Crystal, Symmetry, Case, Method, Result
ZrNbMn, I4mm, -, DFT-r2SCAN, volume 18.6 Å³/atom
Hf3ZrO8, P1, "N on O's site, site 1a at 0.81 0.75 0.74, in the growth that favours it most", r2SCAN with HSE06 band edges, formation energy with Fermi level in mid gap 1.01 eV
SrW0.9Mo0.1O4, I41/a, random-alloy phase, DFT-r2SCAN, volume 14.7 Å³/atom
Cu2MgO4, I41/a, -, DFT-HSE06, calculated band gap 2.12 eV
CeFe(PO4)2, P-3, -, r2SCAN+U, volume 12.2 Å³/atom
GaP(110) (F-43m) deposited on MgGeP2(100) (I-42d), -, -, r2SCAN+rVV10, work of separation 0.976 J/m²; shortest distance across 2.20 Å; interface dipole -0.00820 eV
ZrTiSe2S2, P2/m, +1.5% biaxial strain in the (100) plane, rev-vdW-DF2, "density of states within about 0.2 eV of the Fermi level 0.131 states/eV per atom; energy relative to the unstrained cell 3.838 meV/atom; mean in-plane stress, positive in tension 2.012 GPa"
Bi4O2(SO4)S3, P-1, -, r2SCAN+rVV10, volume 20.3 Å³/atom